Computed values

Compound & Symmetry & Functional & Width of hyperbolic range [eV] & Mean interband ε2 from 800 to 2500 nm \\
\hline
Cu2Au3Zn2 & C2/m & DFT (r2SCAN) & 0.00 & 32 \\
RhRuV₆ & Cmmm & DFT (r2SCAN) & 0.00 & 65 \\
InAu₅La & P4/nmm & DFT (r2SCAN) & 0.00 & 36 \\
Al₄Ag₄Sr & I4/m & DFT (r2SCAN) & 0.00 & 33 \\
YLaSbO₂ & I4mm & DFT (r2SCAN) & 1.73 & 0.16 \\
Al₂Zn₅Ag₄ & P2/m & DFT (r2SCAN) & 0.00 & 43 \\
SbAs₂P & P4mm & DFT (r2SCAN) & 0.69 & 127 \\
Sc₃As₂Se & Immm & DFT (r2SCAN) & 0.00 & 2.2 \\